Computed values

α-Sc / DFT (PBEsol) / lowest optical phonon at the zone centre (negative if imaginary) 135.7 cm⁻¹ / mean linear thermal expansion coefficient at 300 K 8.911 10⁻⁶/K / mean Grüneisen parameter at 300 K 0.877 / heat capacity at constant pressure at 300 K 25.10 J/(mol K) / entropy at 298.15 K 34.01 J/(mol K); vs expt.: linear thermal expansion coefficient 10.2 10⁻⁶/K (α, polycrystal, 298 K), Grüneisen parameter 1.17, heat capacity 25.6 J/(mol K) (298 K), standard entropy 8.28 cal/(mol K) (α, 298 K)
Li₇Cr₂O₆F₃ [No. 12] / harmonic phonons (r2SCAN+U, with PBEsol+U's Born charges) / ratio of the lowest phonon gap's upper edge to its lower (1 if there is no gap) by r2SCAN+U 1 / zero-point energy by r2SCAN+U 70.5 meV per atom / vibrational entropy at 298 K by r2SCAN+U 275 J/(mol K) / harmonic heat capacity at 298 K by r2SCAN+U 338 J/(mol K)